Computed values

Task: estimate the DFT (r2SCAN) result for Sc$_{6}$Mg$_{5}$Ge in Cmmm.
Answer: energy above hull (E$_{hull}$) 62 meV per atom, atomisation energy per atom 3.22 eV per atom, N(E$_{F}$) 0.79 per eV per atom, bare Sommerfeld coefficient 22.3 mJ/(mol K²) and density ρ 2.90 g cm⁻³

Task: estimate the r²SCAN+rVV10, harmonic result for Sb2Se2S in R-3m (element: Sb).
Answer: r2SCAN ratio of the top to the bottom of the first phonon gap (1 if gapless) 1, zero-point energy E$_{ZP}$ from r2SCAN phonons 21.8 meV per atom, r²SCAN-calculated S$_{vib}$ at 298 K 215.0 J/(mol K), r2SCAN Sb-projected mean phonon frequency ⟨ω⟩ 94 cm-1, mean force constant of Sb (r2SCAN) 84 N/m and 1D u$_{rms}$(Sb) at 0 K (r2SCAN) 0.0456 Å

Q: What does DFT (r2SCAN) give for Au$_{3}$Zn$_{4}$ in Immm?
A: The energy above hull (E$_{hull}$) is 17 meV per atom, the atomisation energy per atom is 2.51 eV per atom, the N(E$_{F}$) is 0.24 per eV per atom, the bare Sommerfeld coefficient is 3.99 mJ/(mol K²), the density ρ is 13.04 g cm⁻³ and the E$_{form}$ (SOC) is -0.211 eV per atom.

Q: What does DFT (r2SCAN) give for Ti$_{4}$Cu$_{3}$Zn$_{2}$ in C2/m?
A: The energy above hull (E$_{hull}$) is 63 meV per atom, the atomisation energy per atom is 3.84 eV per atom, the N(E$_{F}$) is 0.65 per eV per atom, the bare Sommerfeld coefficient is 13.68 mJ/(mol K²) and the density ρ is 6.57 g cm⁻³.

Task: estimate the DFT (r2SCAN) result for Ni$_{9}$CuAl$_{2}$ in P4/mmm.
Answer: energy above hull (E$_{hull}$) 26 meV per atom, atomisation energy per atom 4.67 eV per atom, N(E$_{F}$) 0.67 per eV per atom, bare Sommerfeld coefficient 19.0 mJ/(mol K²) and density ρ 8.21 g cm⁻³

Task: estimate the DFT (r2SCAN) result for CaMgAu in Pnma.
Answer: vibrational entropy S$_{vib}$ at T = 50 K 17.1 J/(mol K), vibrational entropy S$_{vib}$ at T = 100 K 45.6 J/(mol K), vibrational entropy S$_{vib}$ at T = 200 K 87.9 J/(mol K), vibrational entropy S$_{vib}$ at T = 298 K 115.8 J/(mol K), vibrational entropy S$_{vib}$ at T = 600 K 166.8 J/(mol K) and vibrational entropy S$_{vib}$ at T = 1000 K 204.9 J/(mol K)

Task: estimate the DFT (r2SCAN) result for MnInCr$_{4}$Se$_{8}$ in F-43m.
Answer: vibrational entropy S$_{vib}$ at T = 50 K 49 J/(mol K), vibrational entropy S$_{vib}$ at T = 100 K 161 J/(mol K), vibrational entropy S$_{vib}$ at T = 200 K 349 J/(mol K), vibrational entropy S$_{vib}$ at T = 298 K 476 J/(mol K), vibrational entropy S$_{vib}$ at T = 600 K 713 J/(mol K) and vibrational entropy S$_{vib}$ at T = 1000 K 889 J/(mol K)

Q: What does DFT (r2SCAN) give for ZrAl$_{7}$ in Fm-3m?
A: The energy above hull (E$_{hull}$) is 88 meV per atom, the atomisation energy per atom is 4.03 eV per atom, the N(E$_{F}$) is 0.54 per eV per atom, the bare Sommerfeld coefficient is 10.24 mJ/(mol K²) and the density ρ is 3.46 g cm⁻³.

Task: estimate the PBEsol+DMFT result for Co$_{2}$NiAg in P2$_{1}$/m.
Answer: Sommerfeld coefficient γ 112.92 mJ/(mol K²)

Q: What does DFT (r2SCAN) give for HfCoPt2 in I4/mmm?
A: The energy above hull (E$_{hull}$) is 43 meV per atom, the atomisation energy per atom is 6.45 eV per atom, the N(E$_{F}$) is 0.41 per eV per atom, the bare Sommerfeld coefficient is 3.84 mJ/(mol K²), the density ρ is 16.99 g cm⁻³ and the E$_{form}$ (SOC) is -0.831 eV per atom.

Task: estimate the DFT (r2SCAN) result for Y$_{3}$Rh$_{4}$P$_{4}$ in Immm.
Answer: energy above hull (E$_{hull}$) 75 meV per atom, atomisation energy per atom 5.62 eV per atom, N(E$_{F}$) 0.37 per eV per atom, bare Sommerfeld coefficient 9.6 mJ/(mol K²) and density ρ 7.37 g cm⁻³

Q: What does DFT (r2SCAN) give for Sc$_{3}$CuC$_{4}$ in Immm?
A: The energy above hull (E$_{hull}$) is 49 meV per atom, the atomisation energy per atom is 6.24 eV per atom, the N(E$_{F}$) is 0.32 per eV per atom, the bare Sommerfeld coefficient is 5.92 mJ/(mol K²) and the density ρ is 4.46 g cm⁻³.